Simulation summary

Crystal & Space group & Case & Functional & Remark & Result \\
\hline
Al4Se4BrClI2 & P1 & on the lattice of Al4Te4BrClI2 & rVV10 & - & softest optical mode frequency at q = 0 (negative if unstable) 22.86 cm⁻¹ \\
CrF$_{6}$In$_{2}$Li & Fm-3m, cubic & - & HSE06 & - & calculated electronic band gap 3.20 eV \\
BiSe$_{6}$Tb$_{2}$Tl$_{3}$ & C2/m, monoclinic & - & HSE06 & 4f levels left out & calculated smallest direct band-gap energy E$_{g}$,dir 2.02 eV \\
Pt$_{6}$Y$_{5}$Zr & Immm, orthorhombic & - & r2SCAN & - & PDOS(E$_{F}$) of yttrium 4d orbitals per eV per atom of Y 0.64; PDOS(E$_{F}$) of zirconium 4d orbitals per eV per atom of Zr 0.77; PDOS(E$_{F}$) of platinum 5d orbitals per eV per atom of Pt 0.24 \\